Calculated properties

- InAl4Sb5 [Imm2]: PBEsol incompressibility 51 GPa
- Ag2TeSe2 [C2/m]: r2SCAN+rVV10 incompressibility 62 GPa
- Li3Hg2In3Se8 [P-4]: PBEsol incompressibility 37 GPa
- Ag2TiSe3 [Imm2]: MACE-MPA-0 (machine-learned potential) incompressibility 38 GPa
- Y2HfP3 [P-3m1]: r²SCAN incompressibility 109 GPa
- Co3IrAl4 [P4/mmm]: r²SCAN incompressibility 200 GPa
- CoPd3Si8 [Cmmm]: HSE06 incompressibility 155 GPa
- MnRh2Sn [I4/mmm]: HSE06 incompressibility 182 GPa